Simulation summary

Task: estimate the PBEsol result for WTiSn2S8 (space group C2/m).
Answer: unit-cell volume 521.6 Å³, number of formula units Z 2 and volume per atom 21.73 Å³

Task: estimate the r2SCAN+rVV10 result for Fe3Al5 (space group P4/mmm, no. 123).
Answer: volume of the unit cell (Z = 1) 97.31 Å³

Task: estimate the optB88-vdW result for ScVSi2 (space group Pmn21).
Answer: unit-cell volume (8 atoms) 125.3 Å³ and volume per atom 15.67 Å³

Task: estimate the SOGGA result for Ni3AuO (space group Pm-3m, no. 221).
Answer: volume of the unit cell (Z = 1) 54.84 Å³

Task: estimate the r2SCAN+rVV10 result for Sr2TeCl2 (space group R-3m, no. 166).
Answer: unit cell volume (hexagonal axes, Z = 3) 503.0 Å³

Task: estimate the SevenNet-0 (machine-learned potential) result for SrTeH6 (space group C2/m, no. 12).
Answer: volume of the conventional unit cell 353.5 Å³, number of formula units Z 2 and volume per atom 22.09 Å³

Q: What does r2SCAN+D3(BJ) give for WNb3S4Se2Te2 (space group P3m1, no. 156)?
A: The volume of the conventional unit cell is 513.3 Å³ and the number of atoms in the cell is 24.

Q: What does r2SCAN+rVV10 give for RbAuSnTe3 (space group P4cc, no. 103)?
A: The conventional cell volume is 1710 Å³, the number of atoms in the cell is 48 and the volume per atom is 35.63 Å³.

Task: estimate the PBEsol result for YScO2S (space group P4mm, no. 99).
Answer: volume of the conventional unit cell 83.20 Å³ and number of atoms in the cell 5

Q: What does MACE-MPA-0 (machine-learned potential) give for Y6FeBi2 (space group P-62m, no. 189)?
A: The unit cell volume (9 atoms) is 253.6 Å³.

Q: What does r2SCAN+D4 give for Cu2Al (space group R3m, no. 160)?
A: The unit-cell volume (hexagonal axes) is 112.1 Å³, the number of atoms in the cell is 9 and the volume per atom is 12.46 Å³.

Q: What does SevenNet-l3i5 (machine-learned potential) give for AuLuSSe (space group R3m)?
A: The conventional cell volume (hexagonal axes) is 316.4 Å³ and the number of formula units Z is 3.